First-principles data

Task: estimate the rev-vdW-DF2 result for Mn3Fe5 in Pmm2.
Answer: magnetic moment per formula unit 0.00 μB

Task: estimate the revPBE result for Ti3Mn3Sn2 in P-6m2 (remark: doubtful; another spin order may be lower).
Answer: magnetic moment per formula unit 5.66 μB

Task: estimate the r2SCAN+rVV10 result for CsH2AsO4 in Fdd2.
Answer: magnetic moment per formula unit 0.00 μB

Q: What does r2SCAN+U+rVV10 give for K2AgV2F14 in P21?
A: The magnetic moment per formula unit is 0.00 μB.

Q: What does hybrid DFT (HSE06) give for Fe5Co6Ga in Cmmm (remark: another spin order may be lower)?
A: The magnetic moment per formula unit is 25.00 μB.

Task: estimate the DFT (r2SCAN) result for CaPrNi2O6 in Pmn21 (remark: 4f moments left out).
Answer: magnetic moment per formula unit 1.0 μB

Task: estimate the DFT (PBEsol) result for VMn2Sn in Fm-3m.
Answer: magnetic moment per formula unit 0.96 μB

Q: What does MS2 give for V5Si3 in I4/mcm?
A: The magnetic moment per formula unit is 0.00 μB.

Task: estimate the DFT (r2SCAN) result for YCr in P4/nmm.
Answer: magnetic moment per formula unit 0.51 μB

Q: What does DFT-LDA give for Co2FeAl in P4/mmm?
A: The magnetic moment per formula unit is 4.67 μB.

Task: estimate the DFT (r2SCAN) result for CaRu2As2 in I4/mmm.
Answer: magnetic moment per formula unit 0.00 μB

Task: estimate the DFT (PBEsol) result for LuFeC2 in Amm2.
Answer: magnetic moment per formula unit 0.90 μB